First-principles data

- WI2Br2 (space group Cmmm, orthorhombic): r2SCAN+U+rVV10 largest atomic moment 1.44 μB, magnetisation 0.14 T, lead of parallel spins over the best other order 1 meV per magnetic atom
- OsO2 (space group P4_2/mnm, tetragonal): r²SCAN density 11.44 g/cm³ [observed: density = 11.4 g/cm³ (rutile)]
- B20 RhSi (space group P213): r²SCAN bulk modulus 246 GPa
- Rb2Hf2O5 (space group P4/mmm): MACE-MPA-0 (machine-learned potential) volume 16.9 Å³/atom
- K2NaMgP (space group P4/nmm, tetragonal): r2SCAN+rVV10 volume 35.0 Å³/atom
- CsCl-type TaMo: GGA-PBE volume 16.8 Å³/atom
- LiTl2FeCl6 (space group P4/mbm, tetragonal), transition: Néel: r2SCAN+U+rVV10 fit to orders, Monte Carlo Néel temperature by the fit to orders 225 K
- LaCu3O4 (space group Pm-3n, cubic): r²SCAN largest atomic moment 0.33 μB, magnetisation 0.00 T, size of the spin polarisation at Fermi level 0.0 %, lead of parallel spins over the best other order -10 meV per magnetic atom
- WS2 (space group P6_3/mmc, hexagonal), +2% uniaxial deformation along [11-20]: PBE+D3(BJ) static dielectric constant 11.8
- B2NP (space group Cm): PBE+D3(BJ) lowest optical phonon at the zone centre (negative if imaginary) 279.5 cm⁻¹
- matlockite (PbFCl) (space group P4/nmm, tetragonal): GGA-PBEsol lattice constant a 4.063 Å, lattice constant c 7.185 Å, density 7.325 g/cm³, mean distance to the nearest neighbour 2.699 Å [observed: a = 4.106, c = 7.23 Å (matlockite, 299 K, X-ray diffraction), density = 7.12 g/cm³ (matlockite, measured specific gravity)]
- Ac4Pb3 (space group I-43d, cubic): PBEsol, quasi-harmonic to first order mean linear thermal expansion at 300 K by PBEsol 11.9 10⁻⁶/K, mean linear thermal expansion from 300 to 1000 K by PBEsol 11.7 10⁻⁶/K, mean Grüneisen parameter at 300 K by PBEsol 1.34, thermal pressure coefficient at 300 K by PBEsol 1.49 MPa/K
- CeHf2O6 (space group I4/mmm, tetragonal): r2SCAN+U density 9.41 g/cm³, energy above competing phases 104 meV/atom
- K2Na8O5 (space group C2/m), metal: Na: r²SCAN reduction limit against Na 0.28 V, capacity for Na of the first step of reduction 157 mAh/g, oxidation limit against Na 1.42 V, capacity for Na of the first step of oxidation 157 mAh/g
- cubic ReO3 (space group Pm-3m, cubic), ε_biax = -3% in the (111) plane, all other strains zero: GGA-PBEsol (remark: doubtful) density of states within about 0.2 eV of the Fermi level 0.198 states/eV per atom
- ZnCS3 (space group R-3c): PBE+D3(BJ) calculated band gap 0.55 eV